First-principles data

## TaBO4 (I41/a)
HSE06 results
total magnetic moment: 0.00 μB per formula unit

## Cd2SbI (I-42d)
r2SCAN+rVV10 results
magnetic moment: 0.00 μB/formula unit